Within DFT (r2SCAN), YbNi$_2$ (space group Fd$\bar{3}$m) is found to have an on-site magnetic moment m_Yb of 0.20 Bohr magnetons and an on-site magnetic moment m_Ni of 0.27 Bohr magnetons. Hf5ZrCo6 (space group Immm) was studied in DFT (r2SCAN), where its on-site magnetic moment m_Zr equals -0.19 Bohr magnetons.